Computed values

ordered Ga2P0.5Sb0.5Bi in R3m
functional: r²SCAN
calculated band gap: 0.00 eV

C10H13O11Pr (111) in P-1, H termination above H2O
functional: r2SCAN+rVV10
surface energy: 0.32 J/m2

TaRbSi3O9 in P-6c2
functional: r²SCAN
volume: 14.3 Å³/atom

strontium rhodium phosphide SrRh5P2 in Immm
functional: r²SCAN
elastic constant (C11): 239 GPa
elastic constant (C12): 121 GPa
elastic constant (C13): 122 GPa
elastic constant (C22): 321 GPa
elastic constant (C23): 129 GPa
elastic constant (C33): 211 GPa

barium manganese fluoride BaMnF4 in Cmc21
functional: PBEsol+DMFT at 600 K
magnetic ions' share of the states at the poorer edge of the gap by DMFT, taken as 0 if there is no gap or a wide band sets it: 0.00 %

intermetallic Y2NiIrAl4 in Amm2
functional: r²SCAN
field gradient Vzz (Ni): 2.49 ×10²¹ V/m²
field gradient's asymmetry (Ni): 0.40
quadrupole coupling size (Ni): 9.75 MHz
highest NQR line (Ni): 5.01 MHz

L10 VIr in P4/mmm, Ge substituting for Ir, 1 in 16
functional: LDA
density of states within about 0.4 eV of the Fermi level: 0.990 states/eV per atom

intermetallic TiTa2 in P63/mmc
functional: r²SCAN
calculated band gap: 0.00 eV

CdHgZn6Te8 in P3m1
functional: GGA-PBEsol
mean electron mass: 0.06 m_e

francium praseodymium selenide FrPrSe4 in P4/nbm
functional: r2SCAN+rVV10
remark: 4f levels left out
energy above hull: 0.0 meV/atom
density: 5.97 g/cm³
formation energy with spin-orbit coupling: -1.366 eV/atom

Zr2N2O in Cmc21, keeping the Ti2N2O lattice
functional: GGA-PBEsol
remark: doubtful
static permittivity: 25.8

indium gallium aluminum antimonide InGaAlSb3 in Imm2, tin on the indium site
functional: HSE
transition level above valence band (+1/0): 0.95 eV
transition level below conduction band (+1/0): 0.00 eV

yttrium lutetium zirconium phosphide Y3LuZr2P6 in Amm2
functional: r²SCAN
volume: 20.9 Å³/atom

indium scandium zinc oxide InScZnO4 in R3m, biaxial ε∥ = +2%, (0001) plane
functional: GGA-PBEsol
remark: doubtful
hole mass (harmonic mean over directions): 0.742 m_e

YSmS2Br2 in Pmm2
functional: r2SCAN+rVV10
hole mass (along b): 0.22 m_e
hole mass (along a): 1.1 m_e

nickel vanadium oxide NiVO4 in C2/m, one nickel and one vanadium atom with their lattice sites swapped, charge: 0
functional: r2SCAN+U
energy to exchange two nearby atoms: 1.25 eV